{"formula": "Ga₂O₃–In₂O₃–SnO₂ glass (40.7 mol% Ga₂O₃, 22 mol% In₂O₃, 37.4 mol% SnO₂)", "xc": "r2SCAN+rVV10", "remark": "a learned potential made the glass", "optical dielectric constant": 4.07, "relative permittivity εr (static)": 14.2}
{"formula": "Fr₂NaMo₃F₁₂", "sg": "R3̄m", "xc": "hybrid DFT (HSE06)", "maximum magnitude of the atomic-sphere moment μ(Mo) [μ_B]": 1.70}
{"formula": "Rh₂Zn₄GeSi", "sg": "P6̄m2", "xc": "DFT (r2SCAN)", "R(450 nm) [%]": 54, "R(550 nm) [%]": 46, "R(633 nm) [%]": 45, "R(650 nm) [%]": 45}
{"formula": "IrTe₆Cl₃", "sg": "R3̄c", "case": "evaluated at temperature T = 300 K", "xc": "r2SCAN+rVV10", "lattice thermal conductivity κL in the a direction [W m⁻¹ K⁻¹]": 0.66, "lattice thermal conductivity along [010] [W m⁻¹ K⁻¹]": 0.66, "lattice thermal conductivity along [001] [W m⁻¹ K⁻¹]": 3.1}